Crystal & Symmetry & Case & Theory & Result \\
\hline
C$_{11}$H$_{13}$NO$_4$ & P$\bar{1}$, no. 2 & - & r²SCAN+rVV10 & V$_{zz}$(N) -5.62 ×10²¹ V/m²; η$_Q$(N) 0.80; N quadrupolar coupling constant C$_Q$ (absolute value) 2.78 MHz; highest ν$_{NQR}$(N) 2.64 MHz \\
ZrSnBr$_6$ & C2/m, no. 12 & - & r²SCAN+rVV10 & shortest Zr–Br distance 2.62 angstrom; shortest Sn–Br distance 2.93 angstrom \\
BiScRuO$_6$ & P$\bar{3}$1c, no. 163 & - & r²SCAN & density of states at the Fermi energy 0.12 per eV per atom \\
Al$_6$Ge & P2$_1$/m, no. 11 & - & r²SCAN & total magnetic moment per atom 0.00 μB per atom \\
wurtzite InP & P63mc & -1.6% biaxial strain in the (11-20) plane & Vashishta (force field) & strain energy 4.569 meV/atom; mean biaxial stress (tension positive) -1.676 GPa \\
LiNiF$_4$ & C2/m, no. 12 & - & HSE06 & largest absolute integrated magnetization in any Ni atomic sphere 0.88 Bohr magnetons \\
GaH$_2$Cl$_3$ & Cmcm, no. 63 & - & r²SCAN+rVV10 & calculated lowest direct bandgap 3.63 eV \\
Cs$_8$Ga$_{11}$ & R$\bar{3}$c, no. 167 & - & r²SCAN & atomic volume 38.8 Å³ per atom \\